We ran r2SCAN+rVV10 on trigonal LaCu3O2(CO3) [P3m1, No. 156] and found that its total spin moment is 0.00 μB per formula unit.
When tetragonal FePt2Ni [P4/mmm, No. 123] is calculated with PBE (remark: not the ground state), the total magnetic moment is 4.80 μB per formula unit.
When tetragonal TiTa7Fe4Ir6Sn8 [P-421m, No. 113] is calculated with r2SCAN, the total spin moment per formula unit is 0.00 μB.
When La2NiSnO6 [P4/mmm] is calculated with HSE03 (remark: another spin order may be lower), the magnetic moment per formula unit is 2.0 μB.
We ran r2SCAN+U on trigonal LiMnMo2ReO11 [P3, No. 143] and found that its total magnetic moment is 0.00 μB/formula unit.
When FeSi-type PdAl is calculated with r2SCAN, the total magnetization is 0.00 μB per formula unit.
We ran optB86b-vdW on monoclinic Zn2PdBr6 [C2/m, No. 12] and found that its total magnetization is 0.00 μB per formula unit.
When tetragonal SrAu2Si2 [I4/mmm, No. 139] is calculated with r2SCAN, the net magnetic moment is 0.00 μB per formula unit.
We ran r2SCAN on tetragonal MnInAs [P4/nmm, No. 129] and found that its total spin moment is 0.00 μB/formula unit.
When orthorhombic Zn7CoTe8 [Pmm2, No. 25] is calculated with r2SCAN+rVV10, the total magnetic moment per formula unit is 0.00 μB.
When monoclinic GeTeSe4 [P21/c, No. 14] is calculated with r2SCAN+rVV10, the total magnetization is 0.00 μB per formula unit.
When trigonal Co3Be2Si [P-3m1, No. 164] is calculated with PBEsol, the net moment per formula unit is 0.00 μB.
We ran r2SCAN on La12Ni6Zn [Im-3] and found that its magnetic moment is 0.00 μB/formula unit.
When tetragonal Sr2Hg4TlSn [P4/mmm, No. 123] is calculated with r2SCAN, the total spin moment per formula unit is 0.00 μB.
When rhombohedral Co4NiVS8 [R3m, No. 160] is calculated with r2SCAN (remark: other calculations of this phase find no net moment), the magnetic moment is 2.62 μB per formula unit.
When orthorhombic BaGe2PN5 [P212121, No. 19] is calculated with r2SCAN+rVV10, the total magnetic moment per formula unit is 0.00 μB.
We ran r2SCAN+rVV10 on YCoSi2 [Cmcm] and found that its total magnetic moment per formula unit is 0.00 μB.
We ran r2SCAN on tetragonal BaMgO2 [P4/mmm, No. 123] and found that its net magnetic moment is 0.00 μB per formula unit.
We ran r2SCAN on VMg3Se4 [P-43m] (remark: another spin order may be lower) and found that its net moment per formula unit is 3.00 μB.
We ran r2SCAN+rVV10 on rhombohedral Cs4CeAc3Se8 [R-3m, No. 166] and found that its net moment is 1.00 μB/formula unit.
When tetragonal Ti8NiIrCo2 [I4/mmm, No. 139] is calculated with PBEsol, the total magnetic moment is 0.46 μB per formula unit.
We ran r2SCAN+U on triclinic Co4F15 [P1, No. 1] and found that its net moment is 1.00 μB/formula unit.
When tetragonal CsVOF3 [P4mm, No. 99] is calculated with r2SCAN+rVV10, the net magnetic moment is 0.00 μB/formula unit.
We ran r2SCAN on orthorhombic Ti5Zn [Cmmm, No. 65] and found that its magnetic moment per formula unit is 0.00 μB.